First-principles data

Within r2SCAN+rVV10, AcBrCl2 (space group Pm) is found to have an E above hull of 2 meV per atom, a cohesion energy of 4.76 eV atom⁻¹, a D_calc of 5.23 g/cm^3 and a formation energy E_f calculated with spin–orbit coupling (SOC) of -2.764 eV atom⁻¹.